DFT results

Calculations on C11H15N5O6 [P21, no. 4] with r2SCAN+rVV10 yield a cell volume V (Z = 2) of 632.7 Å³.

Calculations on Hg2SnPbAs4 [I-42m] with HSE12s yield a cell volume V (16 atoms) of 465.4 Å³.

Calculations on C14 V2Zr with DFT (r2SCAN) yield a unit-cell volume (Z = 4) of 204.2 Å³.

With PBE+D3(BJ), we obtain for CdI2-type PtSe2 a unit cell volume of 59.23 Å³ and a number of formula units Z of 1.

Calculations on ordered Sc0.5Al0.5N [R-3m, no. 166] with DFT (r2SCAN) yield a cell volume (hexagonal axes, 12 atoms) of 118.2 Å³.

Calculations on Y11Rh4Zn9 [Cmmm] with DFT (r2SCAN) yield a unit-cell volume of 1030 Å³ and a number of atoms in the cell of 48.

Calculations on LiO6Si2V [C2/c, no. 15] with r2SCAN+U yield a volume of the unit cell of 415.6 Å³ and a number of atoms in the cell of 40.

Calculations on GaGd [Cmcm, no. 63] with DFT (r2SCAN) yield a unit cell volume of 195.2 Å³ and a number of atoms in the cell of 8.

With DFT (r2SCAN), we obtain for Al5C3N [P63mc, no. 186] a cell volume V of 203.2 Å³ and a number of atoms in the cell of 18.

With SevenNet-l3i5 (machine-learned potential), we obtain for Bi2Na3PS6 [P-3m1, no. 164] a cell volume (Z = 1) of 271.3 Å³ and a volume per atom of 22.61 Å³.

With DFT (r2SCAN), we obtain for CP2Sc6Se3 [C2/m, no. 12] a unit cell volume (Z = 2) of 445.7 Å³.

With MACE-MPA-0 (machine-learned potential), we obtain for ScCu2 [I4/mmm] a unit-cell volume (Z = 2) of 91.22 Å³.